Calculated properties

At the B3LYP level, wolframite-type gallium orthotantalate (+1.2% (001) biaxial strain) shows a frequency of the lowest Γ-point optical mode (negative values denote imaginary frequencies) of 109.8 cm-1.